[DD-RSH-CAM] BiMgVO5 [P2_1/c, monoclinic], Li substitutional on Mg (Li_Mg) (remark: further charges may be stable): E(+/-) - E_VBM = 1.33 eV, E_CBM - E(+/-) = 4.31 eV
[r2SCAN+rVV10] Zr2WO7 [P21/c]: calculated minimum vertical gap between the valence and conduction bands = 3.63 eV
[r2SCAN+rVV10] KLiSnCl6 [P-31c, trigonal]: hull distance = 29 meV atom⁻¹, cohesive energy = 3.24 eV/atom, ρ_calc = 2.57 g/cm3, spin-orbit-corrected formation energy per atom = -1.691 eV/atom
[DFT (r2SCAN)] Hf2Al4C5 [R-3m]: DOS at the Fermi level (SOC included) = 0.16 per eV per atom, cohesive energy per atom with spin-orbit coupling (SOC) = 6.39 eV/atom
[DFT (LDA)] ordered Rb0.5Cs0.5IO3 [Pm, monoclinic]: ΔH_f = -0.99 eV/atom
[r2SCAN+rVV10] RbPbP [P3m1, trigonal]: hull distance = 34 meV atom⁻¹, cohesive energy = 2.87 eV/atom, ρ_calc = 5.46 g/cm3, spin-orbit-corrected formation energy per atom = -0.351 eV/atom
[DFT (PBEsol)] YAgAs [P63/mmc]: mean density of states in a window of roughly ±0.2 eV centred on E_F = 0.569 states/eV per atom, unscreened plasma energy averaged over polarisation directions = 3.725 eV, ħω_p,ab = 3.356 eV, Drude ħω_p (c-axis component) = 4.371 eV, ⟨ρλ⟩ (orientational average) = 16.31 10⁻¹⁶ Ω m², ab-plane ρ × λ = 21.84 10⁻¹⁶ Ω m²
[DFT (r2SCAN)] LaMg2Ge2 [I4/mmm, tetragonal]: occupation n_4p per Ge atom = 3.6, germanium 4p band centre (filled states only, Fermi level at zero) = -2.59 eV
[DFT (r2SCAN)] Al3Sb2As [Cmcm, orthorhombic], uniaxial strain ∥ [001]: +2.4%: longest As–neighbour distance in the first coordination sphere = 2.778 angstrom, strain averaged over the two transverse directions = -0.660 %
[DFT (PBEsol)] SnNBr [P4/nmm, tetragonal]: cell volume per atom = 20.1 Å3/atom
[r2SCAN+rVV10] silver(II) hexafluoroantimonate [P-1, triclinic]: occupation n_4d per Ag atom = 9.3, VBM-referenced center of mass of the occupied Ag 4d partial DOS = -1.97 eV, occupation n_5s per Sb atom = 0.6, VBM-referenced center of mass of the occupied Sb 5s partial DOS = -7.77 eV, occupation n_5p per Sb atom = 0.8, VBM-referenced center of mass of the occupied Sb 5p partial DOS = -4.37 eV
[DFT (r2SCAN)] MgAu5Bi [P4/mmm, tetragonal]: mean net atomic charge of Mg from Bader analysis = 1.66 e, mean net atomic charge of Au from Bader analysis = -0.45 e, mean net atomic charge of Bi from Bader analysis = 0.61 e